Simulation summary

Y4BiTe3 (space group I4/mmm), neutral Y vacancy (next to 1 Bi and 5 Te), 40-atom cell by r2SCAN -> DOS near EF (about ±0.4 eV) 0.465 states/eV per atom